First-principles data

crystal	space group	system	functional	remark	result
AuLa<sub>3</sub>O<sub>6</sub>	P2/m, no. 10	-	r2SCAN	-	heat capacity C<sub>v</sub> at 50 K 47 J/(mol K); heat capacity C<sub>v</sub> at 100 K 105 J/(mol K); heat capacity C<sub>v</sub> at 200 K 176 J/(mol K); heat capacity C<sub>v</sub> at 298 K 208 J/(mol K); heat capacity C<sub>v</sub> at 600 K 237 J/(mol K); heat capacity C<sub>v</sub> at 1000 K 245 J/(mol K)
Ti2Ge	P63/mmc	-	PET-OMat, by thermodynamic integration	-	T<sub>m</sub> (universal MLIP) 1645 K; latent heat of fusion (universal MLIP) 39.0 kJ/mol; ΔV/V on melting (uMLIP) 5.1 %
Co8Pd	I4/mmm	-	r2SCAN	-	E<sub>coh</sub> 4.62 eV atom⁻¹; D(E<sub>F</sub>) 0.69 per eV per atom; band value of the electronic specific heat coefficient 14.67 mJ/(mol K²); density 9.38 g cm⁻³
Pd<sub>7</sub>Ba<sub>3</sub>B<sub>2</sub>	R-3m, no. 166	-	r2SCAN	-	E_above_hull 47 meV/atom; E<sub>coh</sub> 4.47 eV atom⁻¹; D(E<sub>F</sub>) 0.26 per eV per atom; band value of the electronic specific heat coefficient 7.4 mJ/(mol K²); density 8.70 g cm⁻³
AgRh<sub>2</sub>B	R3m, no. 160	-	r2SCAN	-	E_above_hull 82 meV/atom; E<sub>coh</sub> 5.14 eV atom⁻¹; D(E<sub>F</sub>) 0.49 per eV per atom; band value of the electronic specific heat coefficient 4.64 mJ/(mol K²); density 10.31 g cm⁻³
Ba<sub>4</sub>Co<sub>2</sub>AuZn	No. 187	lattice fixed to that of Ba<sub>4</sub>Rh<sub>2</sub>AuZn	PBEsol+DMFT	-	Sommerfeld coefficient γ 50.960 mJ/(mol K²)
NiIrMnV	Pmmm, no. 47	-	PBEsol+DMFT	-	Sommerfeld coefficient γ 24.040 mJ/(mol K²)
Cu3Sb with Pt on 4 of 18 Cu sites and Bi on 1 of 6 Sb sites	-	-	r2SCAN	it fails the test of stability	relative formation volume ΔV<sub>f</sub>/V<sub>elements</sub> -10.2 %; formation energy -0.0202 eV/atom; energy relative to competing phases 0.19 eV/atom
Zn<sub>2</sub>ZrSb	I-4m2, no. 119	-	r2SCAN	-	E_above_hull 86 meV/atom; E<sub>coh</sub> 3.14 eV atom⁻¹; D(E<sub>F</sub>) 0.34 per eV per atom; band value of the electronic specific heat coefficient 3.16 mJ/(mol K²); density 7.69 g cm⁻³; ΔH<sub>f</sub> (incl. SOC) -0.349 eV atom⁻¹
PdAu3Zn6	P21/m	-	r2SCAN	-	E_above_hull 29 meV/atom; E<sub>coh</sub> 2.58 eV atom⁻¹; D(E<sub>F</sub>) 0.26 per eV per atom; band value of the electronic specific heat coefficient 6.0 mJ/(mol K²); density 12.04 g cm⁻³; ΔH<sub>f</sub> (incl. SOC) -0.269 eV atom⁻¹
TiNi martensite	-	+1.2% shear strain between [100] and [010]	PBEsol+DMFT	-	Sommerfeld coefficient γ 2.858 mJ/(mol K²)
ZnRuAs	P-62m	-	PBEsol+DMFT	-	Sommerfeld coefficient γ 2.670 mJ/(mol K²)